MgBiO3 (R3) was studied in r2SCAN meta-GGA, where its unit cell volume (hexagonal axes) equals 377.4 Å³, its number of atoms in the cell equals 30 and its volume per atom equals 12.58 Å³.